{"compound": "HfZr3Ta2N6", "space_group": "Cm", "system": "neutral antisite Hf on the Ta sublattice (Hf(Ta)) (site 1 of 2), 36-atom supercell", "method": "r²SCAN", "mean outward NN displacement Δr around the defect [Å]": 0.040, "maximum host-atom displacement [Å]": 0.046}
{"compound": "SrLaPrCo2ThO8", "space_group": "Cm", "method": "HSE", "remark": "4f moments left out", "maximum magnetic moment on an individual atom [μ_B]": 2.51, "μ_0M_s [T]": 0.00, "energy of the lowest non-ferromagnetic order relative to the ferromagnetic state [meV per magnetic atom]": -58}
{"compound": "InAs", "system": "W-on-In substitution (W(In)), 1 out of 16", "method": "r²SCAN", "remark": "doubtful", "total spin magnetic moment of the cell [μ_B]": 1.074, "largest atomic spin magnetic moment [μ_B]": 0.680}
{"compound": "Sc2Sb2Se3Te3", "system": "Pb-on-Sb substitution (Pb(Sb)) (3-fold site) in a sheet, Pb doping level: 12.5%", "method": "HSE", "theoretical largest energy gap near the Fermi level [eV]": 0.979, "theoretical energy of the lowest unoccupied state relative to the highest occupied state [eV]": 0.000}